Calculated properties

Within DFT-r2SCAN, TiCoRhGe (F-43m, no. 216) is found to have an absorption cross section per unit volume of a small sphere in water from 400 to 700 nm of 6.0 μm²/μm³ and an absorption cross section per unit volume of a small sphere in water from 700 to 1350 nm of 2.2 μm²/μm³.
VSbO4 (Pnna) was studied in DFT-r2SCAN (remark: has imaginary modes), where its most imaginary phonon frequency equals -15 cm-1 and its highest lattice vibrational frequency equals 951 cm-1.
Within BLYP, PbAg₂Se₂ (P-3m1, no. 164) is found to have a bulk modulus B of 42 GPa.
Y₆Zn₅Ge (Cmmm, no. 65) was studied in DFT-r2SCAN, where its real relative permittivity (n² − k²) at 633 nm equals 1.7 and its imaginary dielectric function ε_2(633 nm) equals 22.
Conduction electrons in Ru₂HfSi (Fm-3m, no. 225) was studied in r2SCAN + SOC (remark: The undoped crystal's own electrons and holes change the coefficient by 10 μV/K or more up to 10¹⁸ per cm³ at 300 K, up to 10¹⁹ at 600 K and up to 10²⁰ at 900 K, and the second set's often at heavier doping and lower temperature too. Those values, of which some even have their sign reversed, hang on the gap, and on giving electrons and holes the same relaxation time. HSE06 gives these bands a gap of 0.80 eV), where its thermopower at 300 K for a doping level of 1e+18 cm⁻³ equals -616 μV/K, its thermopower at 300 K for a doping level of 1e+19 cm⁻³ equals -461 μV/K, its thermopower at 300 K for a doping level of 1e+20 cm⁻³ equals -268 μV/K and its thermopower at 300 K for a doping level of 1e+21 cm⁻³ equals -100 μV/K.
Sr₂HfGeO₆ (I4₁22, no. 98) was studied in DFT-HSE06, where its computed minimum direct band gap equals 4.42 eV and its computed fundamental gap including spin–orbit effects equals 4.42 eV.
Ca₄Bi₂O₉ (P-3c1, no. 165) was studied in DFT-HSE06, where its computed bandgap energy equals 3.14 eV.
Ti5NbRh2 (I4/mmm) was studied in DFT-r2SCAN, where its shortest Ti–Nb bond length equals 2.73 Å, its shortest Ti–Rh bond length equals 2.73 Å and its minimum Ti–Ti interatomic distance equals 2.73 Å.